Computed values

With HSE06, we obtain for Ru 3d5/2 core-level photoemission in Al2Ru (#70) a binding energy below the valence band edge of 278.27 eV.
Calculations on the P 2p3/2 core level of CuAu-ordered Ga2AsP (P-4m2) with HSE06 yield a binding energy below the valence band edge of 128.19 eV.
With r2SCAN, we obtain for the O 1s core level of palmierite-type Ba3Nb2O8 (R-3m) (reference: IrO2, in space group 136) a binding energy below the valence band edge of 527.46 eV, a shift in binding energy of -2.54 eV, an initial-state core-level shift of -4.02 eV and a final-state part of the XPS binding energy shift of 1.48 eV.
Calculations on Cd 3d5/2 core-level photoemission in defect chalcopyrite cadmium indium telluride with HSE06 yield a binding energy below the valence band edge of 402.17 eV.